Q: What does the study of a defect in HSE06 (in r2SCAN's lattice) give for Ru on V's site in tetragonal LaVO4 (I41/amd)?
A: The defect's donor level by HSE06, below the conduction-band bottom is 2.04 eV, the defect's acceptor level by HSE06, above the valence-band top is 3.56 eV and the defect's deepest level by HSE06, from the nearer band edge is 2.04 eV.

Q: What does the study of a defect in HSE06 (with r2SCAN's lattice and size correction) give for Mn replacing Sc in WSc₆O₁₂ (No. 148)?
A: The defect's donor level by HSE06, below the conduction-band bottom is 3.17 eV, the defect's acceptor level by HSE06, above the valence-band top is 2.90 eV and the defect's deepest level by HSE06, from the nearer band edge is 1.84 eV.

Q: What does a hydrogen-like model (on r2SCAN+rVV10's band mass) give for Zn at an interstitial site in HfTl₂O₃ (No. 11) (remark: a hydrogen-like estimate)?
A: The defect's donor level by HSE06, below the conduction-band bottom is 0.01 eV and the defect's deepest level by HSE06, from the nearer band edge is 0.04 eV.

Task: estimate the the study of a defect in HSE06 (with r2SCAN's lattice and size correction) result for F replacing O in fergusonite NbYO₄.
Answer: defect's donor level by HSE06, below the conduction-band bottom 1.37 eV, defect's acceptor level by HSE06, above the valence-band top 4.70 eV and defect's deepest level by HSE06, from the nearer band edge 1.37 eV